r2SCAN gives Ag₄TiS₄ in I-42m, #121 a unit cell volume of 391.4 Å³ and a number of formula units Z of 2.
PBEsol gives Ga₂Al₂N₃P in Cmm2, #35 a volume of the unit cell of 207.3 Å³, a number of atoms in the cell of 16 and a volume per atom of 12.96 Å³.